Simulation summary

Compound  Space group  Functional  Reflectance at 450 nm [%]  Reflectance at 550 nm [%]  Reflectance at 633 nm [%]  Reflectance at 650 nm [%]
orthorhombic CePdSn intermetallic  #62  r2SCAN meta-GGA  41  48  50  49
tetragonal lanthanum rhodium palladium silicide (La2Rh3PdSi4)  #115  r2SCAN meta-GGA  41  44  53  53
hexagonal palladium gallium phosphide (Pd6Ga2P)  #189  r2SCAN meta-GGA  52  61  54  51
orthorhombic barium palladium sulfide (Ba2PdS3)  #71  r2SCAN+rVV10  21  21  18  18
hexagonal barium rhodium boride (BaRh3B2)  #191  r2SCAN meta-GGA  40  47  52  53
hexagonal titanium zinc nitride (Ti2ZnN)  #194  r2SCAN meta-GGA  52  47  53  54
RhTi2Se6  C2/m  r2SCAN+rVV10  38  40  39  38
Sc4Rh7Ge6  Im-3m  r2SCAN meta-GGA  52  54  56  57